Simulation summary

HSE gives B_Si at the TiSi(001)/Si(111) interface (1.95·10¹⁴ at./cm²) (remark: another sort of site lies lower; the contact is strongly strained; the reference site may not be converged; a lone dopant may differ; an idealized interface; the same calculation in r2SCAN failed its lab check) a segregation energy from bulk Si of -0.87 eV, an E_seg (relative to bulk TiSi) of -0.74 eV and an E(impurity in TiSi) − E(impurity in Si) of -0.13 eV.
r²SCAN gives nitrogen occupying the germanium site at the interface of GaAs grown on (001)-oriented germanium (1.55·10¹⁴ at./cm²) a segregation energy from bulk Ge of -0.39 eV.